AlPt$_4$SiZn [P4/mmm, no. 123] / r2SCAN, harmonic / ratio of the lowest phonon gap's upper edge to its lower (1 if there is no gap) by r2SCAN: 1.16 / zero-point energy by r2SCAN: 32.2 meV per atom / vibrational entropy at 298 K by r2SCAN: 237.3 J/(mol K)
YCu3Al4O12 [Im-3] / r2SCAN, harmonic / ratio of the lowest phonon gap's upper edge to its lower (1 if there is no gap) by r2SCAN: 1 / zero-point energy by r2SCAN: 81.9 meV per atom / vibrational entropy at 298 K by r2SCAN: 266 J/(mol K)
HLiPd [P4/mmm, no. 123], element: H / r2SCAN, harmonic / ratio of the lowest phonon gap's upper edge to its lower (1 if there is no gap) by r2SCAN: 1.08 / zero-point energy by r2SCAN: 70.6 meV per atom / vibrational entropy at 298 K by r2SCAN: 63.3 J/(mol K) / mean frequency of H's vibrations by r2SCAN: 691 cm⁻¹ / mean force constant of H by r2SCAN: 31 N/m / root-mean-square displacement of H along one axis at 0 K by r2SCAN: 0.1647 Å
Al$_2$Sc [P6/mmm, no. 191] / r2SCAN, harmonic / ratio of the lowest phonon gap's upper edge to its lower (1 if there is no gap) by r2SCAN: 1 / zero-point energy by r2SCAN: 44.6 meV per atom / vibrational entropy at 298 K by r2SCAN: 74.1 J/(mol K)